Computed values

Compound  Space group  Theory  Remark  Result  expt.
Nb₂Ru₃Mo₄  No. 164  r2SCAN meta-GGA  -  density 10.38 g/cm³; mean distance to the nearest neighbour 2.602 Å; lattice constant a 4.432 Å; lattice constant c 8.209 Å; mean distance from the Ru site to its first shell of neighbours 2.867 Å  -
amorphous Ge₄₄Sb₂₀Te₃₀Se₆  -  r2SCAN+rVV10  a learned potential made the glass  density 5.53 g/cm³  -
SnSe  No. 87  vdW-DF3-opt2  -  density 5.15 g/cm³; energy above competing phases 166 meV/atom  SnSe (orthorhombic distorted rock salt, Pnma): density = 6.18 g/cm³ (300 K)
Mn₃Ni₂Be₂₀Al₅  No. 44  r2SCAN meta-GGA  -  density 3.59 g/cm³; energy above competing phases -18 meV/atom; cohesive energy 4.02 eV/atom; states at Fermi level 0.27 per eV per atom  -